Simulation summary

At the PBEsol+DMFT level, the (001) face of monoclinic Ni₈Ga₂Sb [C2/m] (film thickness 5.5 Å) shows an electronic specific heat coefficient Cel/T of 40.70 mJ/(mol K²).
At the PBEsol+DMFT level, the (001) surface of ScNiGa2 [Cmcm] (9.6 Å film) shows an electronic specific heat coefficient Cel/T of 6.860 mJ/(mol K²).